Computed values

| formula | symmetry | functional | result |
|---|---|---|---|
| HfFe4Si3 | R-3m | PBE | cell volume V (hexagonal axes, 24 atoms) 281.3 Å³; volume per atom 11.72 Å³ |
| WTiSeTe3 | P3m1, trigonal | LDA | cell volume V 138.8 Å³; number of atoms in the cell 6 |
| hexagonal close-packed aluminum | - | PBEsol | cell volume V (2 atoms) 32.74 Å³; volume per atom 16.37 Å³ |
| GaBAl3N5 | Cm, monoclinic | r²SCAN | cell volume V 193.1 Å³; number of formula units Z 2; volume per atom 9.655 Å³ |
| Co3Ni3Cu | Pmma, orthorhombic | r²SCAN | cell volume V 300.7 Å³; number of formula units Z 4 |
| PdZrF8 | P2_1/c, monoclinic | r²SCAN+rVV10 | cell volume V (80 atoms) 1011 Å³ |
| In2PbCl6 | R3, rhombohedral | r²SCAN | cell volume V (hexagonal axes) 785.7 Å³; number of atoms in the cell 27 |
| La3Y | Pm-3m | PBE | cell volume V 143.7 Å³; number of atoms in the cell 4 |